With HISS, we obtain for Li2HfZn3 [P4/mmm] a DOS within ~0.4 eV of EF of 0.367 states/eV per atom.